Computed values

BaAgAuSiTe4 in C2 by r²SCAN + spin-orbit coupling (remark: The undoped crystal's own electrons and holes change the coefficient by 10 μV/K or more up to 10¹⁸ per cm³ at 300 K, up to 10¹⁹ at 600 K and up to 10¹⁹ at 900 K, and the second set's often at heavier doping and lower temperature too. Those values hang on the gap, and on giving electrons and holes the same relaxation time. r2SCAN usually makes a gap too narrow. HSE06 gives these bands a gap of 0.44 eV) -> intrinsic thermopower along the most conductive direction at room temperature 75 μV K⁻¹, intrinsic thermopower along the most conductive direction at 600 K 125 μV K⁻¹, intrinsic thermopower along the most conductive direction at 900 K 116 μV K⁻¹, thermopower S at room temperature (undoped, direction of second-highest electrical conductivity) -106 μV K⁻¹, thermopower S at 600 K (undoped, direction of second-highest electrical conductivity) -60 μV K⁻¹, thermopower S at 900 K (undoped, direction of second-highest electrical conductivity) -45 μV K⁻¹
CaAgP(10-10) covered by CaS(100) by r²SCAN+rVV10 -> work per unit area to separate the interface into two free surfaces 0.947 J m⁻², minimum distance across the interface d$_{min}$ 2.78 Å, potential step due to the interface dipole -1.08 eV
non-crystalline Si$_4$N$_2$O$_5$, Li interstitial defect (Li$_{i}$), average over sites, Fermi level at the valence band maximum, chemical potential of Li set to bcc metal by r²SCAN (remark: the same calculation in HSE06 failed its lab check in oxides; a learned potential made the glass) -> formation energy E^f[X^q] at q = +1 -3.26 eV, formation energy E^f[X^q] at q = 0 -0.01 eV
Cu$_3$SrO$_4$ in Cmmm by r²SCAN -> bulk modulus B 98 GPa
non-crystalline GeSe$_3$ by r²SCAN+rVV10 (remark: a learned potential made the glass) -> optical relative permittivity ε$_{opt}$ 6.38, static dielectric constant κ 8.53
GeO2 in P42/mnm, Ni migration by the interstitial mechanism, rutile, charge +2, unpaired electrons: 2 by HSE (remark: By the program's test, r2SCAN's top is a crossing of two electronic states, and not a smooth saddle) -> migration barrier along [0 0 1] 1.09 eV
Ni$_5$PdFe$_4$Mn$_2$ in P2/m, neutral antisite Mn on the Ni sublattice (Mn$_{Ni}$) (next to 4 Fe, 4 Mn, 2 Ni and 2 Pd), 24 atoms per supercell by GGA-PBEsol (remark: doubtful) -> average outward breathing displacement of the defect's nearest neighbours 0.001 Å, largest displacement of a host atom 0.022 Å
tin selenide in P2$_1$/m, 300 K by r²SCAN+rVV10 -> κ-weighted median phonon group velocity for transport along the least conductive direction 1.1 km s⁻¹, median phonon lifetime (heat-carrying modes, minimum-κ direction) 8.5 ps
orthorhombic NaTaO3 in Pnma by r²SCAN shifted to the HSE06 gap -> long-wavelength index of refraction 2.08, high-frequency relative permittivity 4.31, refractive index at 589 nm 2.14, long-wavelength birefringence 0.006, Δn at 589 nm 0.007, Abbe coefficient 24
BeCdPH in P3m1 by PET-OMAD-S (machine-learned potential) -> minimum optical phonon frequency ω$_{min}$ at the Γ point (imaginary modes negative) 82.38 1/cm
TcCrY$_2$Si$_2$C in Cm by r²SCAN -> ρλ along the worst axis 67.4 ×10⁻¹⁶ Ω m²
C$_{11}$H$_9$F$_2$NO$_3$ in P2$_1$ by r²SCAN+rVV10 -> splitting of the top two valence bands 0.00 eV